DFT results

| compound | symmetry | functional | result |
|---|---|---|---|
| YMg2Cr3S8 | R-3m | r2SCAN | yttrium 4d occupation number per atom 1.8; chromium 3d occupation number per atom 4.6; mean energy of the filled chromium 3d states measured from the valence band edge -1.89 eV; sulfur 3p occupation number per atom 4.9; mean energy of the filled sulfur 3p states measured from the valence band edge -2.41 eV |
| Al3Mg4 | #191 | r2SCAN | aluminum 3p occupation number per atom 2.8; barycentre of the filled part of the Al 3p band referenced to the Fermi energy -3.54 eV |
| Ga3GeNi4Y2 | #115 | r2SCAN | gallium 4p occupation number per atom 2.5; barycentre of the filled part of the Ga 4p band referenced to the Fermi energy -2.91 eV; germanium 4s occupation number per atom 1.3; barycentre of the filled part of the Ge 4s band referenced to the Fermi energy -9.13 eV; germanium 4p occupation number per atom 3.0; barycentre of the filled part of the Ge 4p band referenced to the Fermi energy -3.62 eV |
| SbSi2Y5 | #140 | r2SCAN | antimony 5p occupation number per atom 3.8; barycentre of the filled part of the Sb 5p band referenced to the Fermi energy -3.17 eV |
| Al5La2Rh3 | #72 | r2SCAN | aluminum 3p occupation number per atom 2.0; barycentre of the filled part of the Al 3p band referenced to the Fermi energy -2.82 eV |
| Ag2Pd3Pt3 | #12 | r2SCAN | palladium 4d occupation number per atom 9.3; barycentre of the filled part of the Pd 4d band referenced to the Fermi energy -2.36 eV; platinum 5d occupation number per atom 9.0; barycentre of the filled part of the Pt 5d band referenced to the Fermi energy -2.88 eV; silver 4d occupation number per atom 9.8; barycentre of the filled part of the Ag 4d band referenced to the Fermi energy -4.30 eV |
| C8H7N3O3S | #2 | r2SCAN+rVV10 | carbon 2p occupation number per atom 2.5; mean energy of the filled carbon 2p states measured from the valence band edge -5.30 eV; hydrogen 1s occupation number per atom 0.7; mean energy of the filled hydrogen 1s states measured from the valence band edge -4.98 eV; oxygen 2p occupation number per atom 4.4; mean energy of the filled oxygen 2p states measured from the valence band edge -3.70 eV |
| Al3CuHf3Si2 | #189 | r2SCAN | silicon 3p occupation number per atom 3.0; barycentre of the filled part of the Si 3p band referenced to the Fermi energy -4.00 eV |
| AlGeZr2 | #11 | r2SCAN | zirconium 4d occupation number per atom 3.1; barycentre of the filled part of the Zr 4d band referenced to the Fermi energy -1.74 eV; aluminum 3p occupation number per atom 2.3; barycentre of the filled part of the Al 3p band referenced to the Fermi energy -2.62 eV; germanium 4s occupation number per atom 1.2; barycentre of the filled part of the Ge 4s band referenced to the Fermi energy -9.24 eV |
| Au2Ba6PtS | #146 | r2SCAN | sulfur 3p occupation number per atom 5.5; barycentre of the filled part of the S 3p band referenced to the Fermi energy -3.39 eV |
| As5Ba2Pd3 | #72 | r2SCAN | arsenic 4p occupation number per atom 3.7; barycentre of the filled part of the As 4p band referenced to the Fermi energy -3.47 eV |
| Cs2Ge2S5 | #15 | r2SCAN+rVV10 | cesium 5p occupation number per atom 6.0; mean energy of the filled cesium 5p states measured from the valence band edge -7.25 eV; germanium 4s occupation number per atom 1.2; mean energy of the filled germanium 4s states measured from the valence band edge -9.93 eV; germanium 4p occupation number per atom 2.2; sulfur 3p occupation number per atom 4.7 |
| Sr2Cr2O7 | C2/m | r2SCAN+U | chromium 3d occupation number per atom 3.9; mean energy of the filled chromium 3d states measured from the valence band edge -4.83 eV; oxygen 2p occupation number per atom 4.9; mean energy of the filled oxygen 2p states measured from the valence band edge -3.86 eV |
| CoPt | #129 | r2SCAN | cobalt 3d occupation number per atom 7.7; barycentre of the filled part of the Co 3d band referenced to the Fermi energy -3.05 eV; platinum 5d occupation number per atom 9.0; barycentre of the filled part of the Pt 5d band referenced to the Fermi energy -3.58 eV |
| SrAu5 | P6/mmm | r2SCAN | gold 5d occupation number per atom 9.8; barycentre of the filled part of the Au 5d band referenced to the Fermi energy -4.66 eV |
| AuCuIn2Zr2 | #6 | r2SCAN | zirconium 4d occupation number per atom 3.0; mean energy of the filled zirconium 4d states measured from the valence band edge -1.86 eV; copper 3d occupation number per atom 9.6; mean energy of the filled copper 3d states measured from the valence band edge -3.55 eV; gold 5d occupation number per atom 9.4; mean energy of the filled gold 5d states measured from the valence band edge -5.43 eV |